When La3MgPt2AuIn2 (space group Amm2) is calculated with r2SCAN meta-GGA, the E above hull is 0.0 meV/atom, the cohesive energy Ec is 4.66 eV/atom, the density of states at the Fermi level is 0.72 per eV per atom, the bare Sommerfeld coefficient is 15.30 mJ/(mol K²), the density is 9.55 g/cm^3 and the formation enthalpy with spin-orbit coupling is -0.976 eV/atom.